Simulation summary

1. CuFeO(AsO4) (C2/c, No. 15): r²SCAN+rVV10 unit cell volume 362.6 Å³, number of atoms in the cell 32